{"compound": "BaTiP2S8", "space_group": "#147", "method": "vdW-DF-C09", "unit cell volume [Å³]": 251.2, "number of formula units Z": 1}
{"compound": "cobalt digermanide", "space_group": "#64", "method": "LDA", "volume of the conventional unit cell (Z = 8) [Å³]": 331.9}
{"compound": "Ru4Ir3", "space_group": "#156", "method": "GGA-PBEsol", "conventional cell volume (Z = 2) [Å³]": 191.1}
{"compound": "fct iron platinum", "method": "GGA-PBEsol", "cell volume [Å³]": 26.81, "number of formula units Z": 1}
{"compound": "TeSe2", "space_group": "#205", "method": "r2SCAN+D3(BJ)", "conventional cell volume (Z = 4) [Å³]": 319.9}
{"compound": "In2AlGa3N6", "space_group": "P1", "method": "GFN1-xTB (tight binding)", "unit cell volume (12 atoms) [Å³]": 168.1}
{"compound": "Aurivillius-phase calcium bismuth titanate", "space_group": "#36", "method": "r²SCAN", "unit cell volume [Å³]": 1209, "number of formula units Z": 4}
{"compound": "Pb2HgTe3", "space_group": "#71", "method": "LDA", "cell volume [Å³]": 362.1, "number of formula units Z": 2}
{"compound": "SiGeC3", "space_group": "#8", "method": "MACE-MPA-0 (machine-learned potential)", "volume of the conventional unit cell (20 atoms) [Å³]": 208.4, "volume per atom [Å³]": 10.42}
{"compound": "RbNaSn2", "space_group": "#14", "method": "r²SCAN", "volume of the unit cell [Å³]": 1308, "number of formula units Z": 8}
{"compound": "hexagonal La2O3", "space_group": "P-3m1", "method": "PET-OMat-S (machine-learned potential)", "unit cell volume (5 atoms) [Å³]": 82.96, "volume per atom [Å³]": 16.59}
{"compound": "Rb2VOF5", "space_group": "#107", "method": "r²SCAN", "cell volume V (Z = 2) [Å³]": 310.3}